## amorphous Ge34Si14S40.6Se11.4
a learned potential results
mass per unit volume: 3.154 g/cm³
atomic number density ρ0: 37.489 atoms/nm³
MCN: 2.924

## tetragonal NbScSi [No. 139]
r²SCAN results
net magnetization: 0.00 μB per atom

## monoclinic PtTe5 [No. 10]
r²SCAN results
ΔHf: -0.17 eV atom⁻¹

## orthorhombic PtIr5 [No. 65], (001) plane strained biaxially by +1%
PBEsol results
softest optical mode frequency at q = 0 (negative if unstable): 103.1 cm⁻¹